compound  space group  functional  remark  result
Al1 Br3  P2<sub>1</sub>/c  r2SCAN+D4  -  unit-cell volume (Z = 4) 531.2 Å³
Hf1 O1 Sc2 V1  P4/mmm  CHGNet 0.3.0 (machine-learned potential)  not the ground state  unit-cell volume 88.68 Å³; number of formula units Z 1
Cl1 I3 Zn2  P222<sub>1</sub>  r2SCAN+rVV10  -  unit-cell volume 407.6 Å³; number of formula units Z 2
C4 O7 S1  R3  MACE-MPA-0 (machine-learned potential)  -  unit-cell volume (hexagonal axes, Z = 3) 445.3 Å³
Al2 In1 P2 Sb1  I-4m2  r²SCAN  -  unit-cell volume (12 atoms) 299.8 Å³
murdochite-type Ni<sub>6</sub>MnO<sub>8</sub>  Fm-3m  r2SCAN+U  -  unit-cell volume 578.4 Å³; number of atoms in the cell 60; volume per atom 9.640 Å³
Cd2 Se4 Sn1  I-4  r2SCAN+rVV10  -  unit-cell volume 394.5 Å³; number of atoms in the cell 14
As6 Ga1 In5  P3m1  GGA-PBEsol  -  unit-cell volume (12 atoms) 327.5 Å³
Ge5SSe2Te2  Cm  PET-OMat-S (machine-learned potential)  -  unit-cell volume 505.4 Å³; number of formula units Z 2
Ga1 Ni1 Si1  F-43m  r²SCAN  -  unit-cell volume (Z = 4) 166.1 Å³; volume per atom 13.84 Å³
Ba1 Ga1  Pm-3m  r²SCAN  -  unit-cell volume (Z = 1) 69.44 Å³
Ni8Al2P  Immm  PET-OMat-S (machine-learned potential)  -  unit-cell volume (Z = 2) 252.5 Å³
Y3LuCo4C4  I-42m  BEEF-vdW  -  unit-cell volume 359.8 Å³; number of atoms in the cell 24
Bi2 Fe1 Mg1 O6  R3  r2SCAN+U  -  unit-cell volume (hexagonal axes, 30 atoms) 376.5 Å³
Co1 Sn1 Ti4  P4/mcc  GGA-PBEsol  -  unit-cell volume 199.6 Å³; number of atoms in the cell 12
As1 La1  Cmcm  GGA-PBE  -  unit-cell volume 225.4 Å³; number of atoms in the cell 8; volume per atom 28.18 Å³
Hf5 Ni4 Os6 Ti5  Pmm2  r²SCAN  -  unit-cell volume 309.4 Å³; number of formula units Z 1; volume per atom 15.47 Å³
Ca1 O8 Th1 V2  I-4  r2SCAN+U  -  unit-cell volume 1516 Å³; number of atoms in the cell 120
Cu1 Ga1 Lu1  P6<sub>3</sub>/mmc  PET-OMAD-S (machine-learned potential)  -  unit-cell volume 105.0 Å³; number of atoms in the cell 6; volume per atom 17.50 Å³
Ca2 Ga1 Zn3  Cm  r²SCAN  -  unit-cell volume (12 atoms) 248.6 Å³
N1 S3 Y4  Cmmm  rSCAN  -  unit-cell volume (16 atoms) 311.8 Å³
As4 B1 Ga3  R3m  r2SCAN+D4  -  unit-cell volume (hexagonal axes, 24 atoms) 485.8 Å³
Ca2 Hg5 In1  Pmmn  r2SCAN+rVV10  -  unit-cell volume 385.3 Å³; number of atoms in the cell 16
NaErW2O8  I-4  r²SCAN  -  unit-cell volume (Z = 2) 296.9 Å³; volume per atom 12.37 Å³